Calculated properties

BaPbF4 (No. 123) was studied in DFT-PBEsol, where its unit-cell volume (Z = 1) equals 108.9 Å³. WPt (No. 38) was studied in DFT-HSE06, where its unit-cell volume equals 182.5 Å³, its number of formula units Z equals 6 and its volume per atom equals 15.21 Å³.